With r2SCAN, we obtain for tetragonal FeCo2Ge (P4/mmm, no. 123) a volume of 11.8 Å3/atom.
With MACE-MPA-0 (machine-learned potential), we obtain for orthorhombic GaZn3Zr2 (Pmm2, no. 25) a frequency of the lowest Γ-point optical mode (negative values denote imaginary frequencies) of 87.16 cm-1.
With HSE06, we obtain for monoclinic Sn2AgNi (P21/m, no. 11) a volume of 19.2 Å3/atom.
Calculations on Dy2Co2In (Cmmm) with r2SCAN yield a formation enthalpy of -0.36 eV per atom.
Calculations on tetragonal ZnRu2W (P4/mmm, no. 123) with PBEsol yield a C13 of 197.1 GPa, a C33 of 341.7 GPa, a C44 of 120.6 GPa, a directionally averaged bare plasma frequency of 4.525 eV, a Drude plasma frequency for light polarized in the basal plane of 5.383 eV and a c-axis unscreened plasma energy of 1.864 eV.
With r2SCAN with HSE06 band edges, we obtain for PdSn3 on AlGaN2(0001) (remark: this method failed its lab check) an electron barrier height of 1.47 eV and a hole barrier height of 2.71 eV.
Calculations on triclinic MoMn2Se4 (P1, no. 1) with r2SCAN yield an elastic modulus c24 of -1.7 GPa, an elastic modulus c25 of 1.6 GPa, an elastic modulus c26 of -2.4 GPa, an elastic modulus c34 of -1.0 GPa, an elastic modulus c35 of -4.4 GPa and an elastic modulus c36 of 1.3 GPa.
Calculations on a self-trapped hole polaron in orthorhombic TiCa2O4 (Pnma, no. 62) with r2SCAN yield a trapping energy E_trap of 0.49 eV, an E_t − E_v of 1.40 eV, a lattice distortion energy of 0.91 eV and a hopping activation energy E_a of 0.22 eV.
Calculations on tetragonal UNa3O4 (I4/mmm, no. 139) with r2SCAN+U yield a hull distance of 0.0 meV/atom and a ρ of 5.82 g/cm^3.
With HSE06, we obtain for chalcopyrite silver indium ditelluride a theoretical E_g^dir of 0.960 eV. In the lab, it shows a smallest direct gap of 1.12 eV (300 K, absorption).
Calculations on tetragonal Sn6Ir4Sr (I-42m, no. 121) with r2SCAN yield a volume of 21.8 Å3/atom.
Calculations on GaAs(110) [F-43m] covered by SiGe(110) [F-43m] with r2SCAN+rVV10 (remark: not checked against measurements) yield a valence band offset of SiGe with respect to GaAs of 0.25 eV and a conduction band offset of SiGe with respect to GaAs of 0.01 eV.
With r2SCAN+U, we obtain for orthorhombic AlGaNiO4 (Imma, no. 74) (at 600 K) a lattice component of thermal conductivity (κ_l) of 16 W/m-K, an isotope-pure lattice thermal conductivity (LTC) of 17 W/m-K, a κ_ph with boundary scattering for 100 nm grains of 9.7 W/m-K, a phononic thermal diffusivity of 4.2 mm²/s, a volumetric heat capacity at constant volume of 3.90 MJ/(m³ K) and a heat-capacity-weighted anharmonic linewidth-to-frequency ratio in percent of 1.8.
Calculations on tetragonal OsNa4O5 (I4, no. 79) with r2SCAN yield an electron effective mass for density of states calculations of 3.5 m₀, an effective density of states in the conduction band at 300 K of 1.7e+20 cm⁻³, an energy separation to the next conduction band of the same spin of 0.34 eV, a separation between the spin-up and spin-down conduction band minima of 0.60 eV, an effective mass of holes of 5.0 m₀ and a valence-band density-of-states effective mass of 4.3 m₀.
With r2SCAN+rVV10, we obtain for glassy GeSe3 (remark: a learned potential made the glass) a mass density of 4.180 g/cm^3, a Young modulus of 14.735 GPa, a mean coordination number ⟨r⟩ of 2.500, a bond length (mean) of 2.375 Å and an energy of formation from the elements of -0.138 eV per atom.
Calculations on triclinic K2CdSbS4H (P-1, no. 2) with r2SCAN+rVV10 yield an effective electron mass at 5° to the [110] direction of 0.58 m₀, an effective electron mass at 19° to the [1−1−1] direction of 2.4 m₀ and an effective electron mass at 12° to the [1−11] direction of 5.7 m₀.
Calculations on orthorhombic Mo6W3NbTa2 (Immm, no. 71) with r2SCAN yield a lightness (L*) of 78, a CIELAB a* (+ red, − green) of 3, a yellowness (b*) of -1 and a C* value in CIELAB color space of 3.
With HSE06 + SOC, we obtain for chalcopyrite InAlAs2 (I-42d) an undoped a-axis Seebeck coefficient at 900 K of -600 uV/K and a thermoelectric power of the undoped crystal parallel to the c axis at 900 K of -573 uV/K.
With r2SCAN with HSE06 band edges, we obtain for Zn vacancy in 8H-ZnS (P63mc) (site 2b at 1/3 2/3 0.12, in the growth that favours it most) (remark: further charges may be stable) a defect formation energy at the valence band maximum (q = +2) of 1.59 eV, a defect formation energy at the valence band maximum (q = +1) of 2.48 eV, a defect formation energy at the valence band maximum (q = 0) of 2.71 eV, a defect formation energy at the valence band maximum (q = -1) of 3.17 eV and a defect formation energy at the valence band maximum (q = -2) of 4.49 eV.
With r2SCAN+U, we obtain for rhombohedral K3CrO6H6 (R-3c, no. 167) a ∂E_g/∂p of 103 meV/GPa, a theoretical ∂E_g/∂(ln V) of -3.28 eV, a theoretical a_V (lowest direct gap) of -3.49 eV, a logarithmic derivative of the magnetic moment with respect to volume of 0.04 and a bulk modulus B of 31.8 GPa.
Calculations on TaAs(001) [I41md] on Bi12GeO20(100) [I23] with r2SCAN+rVV10 with HSE06 band edges (remark: this method failed a lab check: a barrier's change between two metals on one substrate) yield a hole barrier height of 2.33 eV.
Calculations on orthorhombic CuPtFe2 (Pmmn, no. 59) with r2SCAN yield a nearest-neighbour Fe–Fe distance of 2.46 Å and a nearest-neighbour bond length d(Pt–Cu) of 2.58 Å.
Calculations on holes in LaAs2 (P21/c) with HSE06 + SOC yield a maximum S²σ/τ at 300 K of 6.9 ×10¹⁰ W/(m K² s), a maximum S²σ/τ at 600 K of 16 ×10¹⁰ W/(m K² s) and a maximum S²σ/τ at 900 K of 26 ×10¹⁰ W/(m K² s).
Calculations on SrLa7Cu4Sn4O24 (Pm) with r2SCAN yield an electronic density of states at the Fermi level N(E_F) of 0.19 per eV per atom.